[HSEsol] ordered Mg0.75Hg0.25Te (P-43m): unit cell volume = 266.2 Å³, number of atoms in the cell = 8
[r²SCAN+rVV10] GdAs (Fm-3m): cell volume V (8 atoms) = 201.4 Å³
[r²SCANh] LuBiO3 (R3c): conventional cell volume (hexagonal axes, Z = 6) = 460.5 Å³
[EAM (force field)] AgPtAu6 (I4/mmm): volume of the unit cell = 265.7 Å³, number of formula units Z = 2
[vdW-DF2] Sc4Te3 (R-3m): unit cell volume (hexagonal axes, Z = 3) = 593.7 Å³
[MACE-MPA-0 (machine-learned potential)] Mo3Ti (Immm): cell volume = 126.5 Å³, number of atoms in the cell = 8
[SevenNet-0 (machine-learned potential)] GeSi9 (R3m): volume of the conventional unit cell (hexagonal axes) = 620.5 Å³, number of formula units Z = 3
[r²SCAN] M'-LuTaO4 (P2/c): unit cell volume (12 atoms) = 143.2 Å³, volume per atom = 11.93 Å³
[PET-OMat-S (machine-learned potential)] Sn2Hg2S3Te (Pmmm): unit cell volume = 202.5 Å³, number of formula units Z = 1
[MACE-MPA-0 (machine-learned potential)] SrMg2P2O8 (P-3): unit-cell volume = 192.1 Å³, number of atoms in the cell = 13
[PBEsol] rock-salt indium monotelluride: conventional cell volume (8 atoms) = 233.9 Å³
[GAM] PdAg2Co3Sb6 (R-3): unit cell volume (hexagonal axes) = 735.6 Å³, number of formula units Z = 3